First-principles data

Crystal; Space group; Case; expt.; Method; Remark; Result
C12H8Br2CuN2O5; P-1; -; -; r2SCAN+rVV10; -; hole mass (along a) 46 m_e
Cs2Au2P2S6; C2/m; -; -; r2SCAN+rVV10; -; "mean Bader charge (Cs) 0.83 e; mean Bader charge (Au) 0.10 e; mean Bader charge (P) 1.29 e; mean Bader charge (S) -0.74 e"
Mg2Si2AsP3; C2; O_P center, Wyck. 2b, frac. coords. 0 0.72 0.5; -; r2SCAN with HSE06 band edges; -; emission width at 300 K (hole capture at charge 0) 0.38 eV
Ir2RhPt; I-4m2; -; -; DFT-PBEsol; -; "lowest optical phonon at the zone centre (negative if imaginary) 138.1 cm⁻¹; resistivity from phonons at 300 K (in the basal plane) 6.718 μΩ cm; resistivity from phonons at 300 K (along c) 11.18 μΩ cm; electron-phonon coupling constant λ 0.365; electrons' mean free path at 300 K 7.070 nm"
GaAl2Sb3; Cc; Sb on Ga's site; -; r2SCAN+rVV10 with HSE06 band edges; further charges may be stable; emission width at 300 K (hole capture at charge 0) 0.17 eV
Co2Ni4In2BC; I4/mmm; -; -; SevenNet-l3i5 (machine-learned potential); without LO-TO splitting; highest zone-center phonon frequency 705 cm⁻¹
AgGeSb2; P21/m; -; -; r2SCAN+rVV10; -; "density 6.79 g/cm³; energy above competing phases 73 meV/atom; cohesive energy 3.13 eV/atom; states at Fermi level 0.20 per eV per atom"
Sr3CdRhO6; R-3c; -; -; DFT (r2SCAN); -; magnetisation 0.075 T
GeNb2Te4; P21/c; -; -; r2SCAN+rVV10; -; "shear modulus 26.1 GPa; Young's modulus 64.0 GPa; Poisson ratio 0.23; density 6.90 g/cm³; hydrostatic bulk modulus 29.6 GPa; universal anisotropy index 5.2"
non-crystalline Zn17.2Sn8.6Ge6.3W5.2O62.7; -; -; -; r2SCAN+rVV10; a learned potential made the glass; "electronic dielectric constant 3.88; static dielectric constant 13.0"
MnCmO4; I41/amd; -; -; r2SCAN+U; -; net moment 0.00 μB per formula unit
BiAsN; Cm; -; -; hybrid DFT (HSE06); -; "computed least direct gap 1.09 eV; computed band gap with spin-orbit coupling 0.50 eV; computed least direct gap with spin-orbit coupling 0.64 eV"
AgZnPO4; I-4; -; -; hybrid DFT (HSE06); -; formation energy -1.75 eV per atom
NdPt3; Pm-3m; -; -; DFT (r2SCAN); -; "density 16.65 g/cm³; energy above competing phases 77 meV/atom; states at Fermi level 0.66 per eV per atom"
SrMn4O8; R-3m; -; -; hybrid DFT (HSE06); -; computed least direct gap 1.43 eV
Ba2TaS4; I4/mmm; -; -; r2SCAN+rVV10; -; "elastic constant (C11) 153 GPa; elastic constant (C12) 38.3 GPa; elastic constant (C13) 36.1 GPa; elastic constant (C33) 120 GPa; elastic constant (C44) 24.1 GPa; elastic constant (C66) 35.9 GPa"
Ta3NbAs4S4; Pm; -; -; r2SCAN+rVV10; -; formation energy -0.68 eV per atom
Ba4YMn3O12; R-3m; (10-11) surface plane, outermost layer half a layer of Y, subsurface Ba; -; DFT (r2SCAN); -; surface energy 1.09 J/m²
KMn5Se8; C2/m; -; -; DFT (r2SCAN); -; "mean Bader basin volume (K) 22.7 Å³; mean Bader basin volume (Mn) 11.2 Å³; mean Bader basin volume (Se) 29.3 Å³"
Ca2AgBiS4; Fmm2; -; -; DFT (r2SCAN); -; "gap slope with pressure -83.2 meV/GPa; computed gap slope with log volume 4.43 eV; computed least direct gap slope with log volume 4.43 eV; hydrostatic bulk modulus 53.2 GPa"
BaGaUO5; C2/c; -; -; hybrid DFT (HSE06); -; computed least direct gap 3.91 eV
Zn6SnO8; Fm-3m; -; -; SevenNet-l3i5 (machine-learned potential); -; lowest optical phonon at the zone centre (negative if imaginary) 31.09 cm⁻¹
KH2PO4; Cc; -; KH2PO4 (I-42d): band gap 6.95 eV (298 K); hybrid DFT (HSE06); -; computed band gap 7.20 eV
CsBa(BH4)3; P21212; -; -; DFT (r2SCAN); -; "nearest neighbours (B–H) 1.21 Å; nearest neighbours (Ba–H) 2.63 Å; nearest neighbours (Cs–H) 3.05 Å"
SrPdF6; R-3m; -; -; PET-MAD-S 1.6+D3(BJ) (machine-learned potential); -; lowest optical phonon at the zone centre (negative if imaginary) -100.1 cm⁻¹
LiAgAl2Te4; I-42m; -; -; BEEF-vdW; -; volume 31.2 Å³ per atom
AuAs3Te4; I4/mmm; -; -; r2SCAN+rVV10; -; "absorption of a small sphere in water (400 to 700 nm) 4.9 μm²/μm³; absorption of a small sphere in water (700 to 1350 nm) 0.98 μm²/μm³"
Cu4OI2; I-42m; -; -; r2SCAN+rVV10; -; formation energy -0.23 eV per atom
Zr5AgIn3; P63/mcm; -; -; DFT (r2SCAN); -; resistivity times mean free path along worst axis 31.6 ×10⁻¹⁶ Ω m²
Co3Ni2; R-3m; -; -; DFT (r2SCAN); -; volume 10.7 Å³ per atom
CdZn2Te3; P31m; -; -; DFT (LDA); -; volume 29.3 Å³ per atom
Ta7Si; Cmcm; -; -; DFT (r2SCAN); -; formation energy -0.18 eV per atom